| crystal | space group | system | method | remark | result |
|---|---|---|---|---|---|
| TiSe5 | Cmcm | holes | r2SCAN + spin-orbit coupling | The undoped crystal's own electrons and holes change the coefficient by 10 μV/K or more up to 10¹⁹ per cm³ at 300 K, up to 10¹⁹ at 600 K and up to 10²⁰ at 900 K, and the second set's often at heavier doping and lower temperature too. Those values, of which some even have their sign reversed, hang on the gap, and on giving electrons and holes the same relaxation time. r2SCAN usually makes a gap too narrow | S (600 K, doping 1e+19 cm⁻³) 41 uV/K; S (600 K, doping 1e+20 cm⁻³) 84 uV/K |
| Mn2Pd5Sb | Pbam | - | DFT (r2SCAN) | - | manganese 3d occupation number per atom 5.4; DOS-weighted average of E − E_F over occupied Mn 3d states -3.50 eV; palladium 4d occupation number per atom 9.4; DOS-weighted average of E − E_F over occupied Pd 4d states -3.34 eV; antimony 5s occupation number per atom 1.6; DOS-weighted average of E − E_F over occupied Sb 5s states -10.62 eV |
| tetragonal Ga3Rh2Mn | P4/mmm | - | DFT (r2SCAN) | - | manganese 3d occupation number per atom 5.8; DOS-weighted average of E − E_F over occupied Mn 3d states -2.47 eV; rhodium 4d occupation number per atom 8.4; DOS-weighted average of E − E_F over occupied Rh 4d states -2.98 eV; gallium 4s occupation number per atom 1.0; DOS-weighted average of E − E_F over occupied Ga 4s states -7.80 eV |
| monoclinic TaNaOCl4 | C2 | - | r2SCAN+rVV10 | - | monolayer EA 4.92 eV; monolayer thickness between outermost atomic centers 3.64 Å; repeat distance per layer in the bulk 5.94 Å; minimum interlayer atom–atom distance 3.61 Å |
| cubic InIrFeTi(111) surface | F-43m | outermost layer Fe, subsurface In | DFT (r2SCAN) | - | work function Φ 3.74 eV |
| monoclinic Sn3GeO5 | P2_1 | - | DFT (r2SCAN) | - | ΔE_f -1.47 eV per atom |
| beta-Ga2O3 | C2/m | N on O's site next to a vacancy of O | hybrid DFT (HSE06) | shallow levels aren't counted | most positive stable charge state 3 e; lowest charge at which the defect is stable -1 e |
| orthorhombic AlCu4Y | Cmmm | - | DFT (r2SCAN) | - | magnetization M 0.00 μ_B/atom |
| V6WGe | Amm2 | - | DFT (r2SCAN) | - | electronic DOS at the Fermi energy 0.97 per eV per atom |
| tetragonal AlZn2AgSe4 | I-42m | Ag monovacancy | r2SCAN with HSE06 band edges | further charges may be stable | (0/−) level relative to the valence band maximum 0.28 eV; (0/−) level's depth below the conduction band minimum 1.93 eV |
| K3Po2 | C2/c | - | r2SCAN+rVV10 | - | computed E_g 0.00 eV |
| InNbO4 | F-43m | - | WC | - | lowest optical-branch frequency at the BZ center (negative for an imaginary mode) -38.59 cm^-1 |
| triclinic AgH3C5O3S | P-1 | evaluated at temperature T = 300 K | DFT (r2SCAN) | - | frequency below which phonons contribute 50% of κ_L in 100 nm grains 30 cm^-1 |
| tetragonal In2BeSe4 | I-42m | - | r2SCAN+rVV10 | - | n-type DOS effective mass 0.17 m_e; conduction band effective density of states N_c at room temperature 1.8e+18 per cm³; energy of the next conduction band above the lowest one 1.85 eV; m_h* 0.84 m_e; density-of-states mass m_d* for holes 1.4 m_e; N_V (300 K) 4.1e+19 per cm³ |
| Y2ZrIr2 | Immm | - | DFT (r2SCAN) | - | electronic density of states N(E_F) with SO coupling 0.82 per eV per atom; cohesive energy per atom with spin-orbit coupling (SOC) 6.12 eV per atom |
| triclinic C4H12F2Ga2N2O8P2 | P-1 | hole carriers | r2SCAN + spin-orbit coupling | The holes are so heavy that they may hop rather than move in bands, which the calculation assumes | S (600 K, doping 1e+18 cm⁻³) 807 uV/K; S (600 K, doping 1e+19 cm⁻³) 608 uV/K; S (600 K, doping 1e+20 cm⁻³) 410 uV/K; S (600 K, doping 1e+21 cm⁻³) 210 uV/K |